First-principles data

Crystal & Symmetry & Method & Unit cell volume (Z = 2) [Å³] \\
\hline
Mg3(BO3)(OH)3 & P63/m & DFT-r2SCAN & 221.5 \\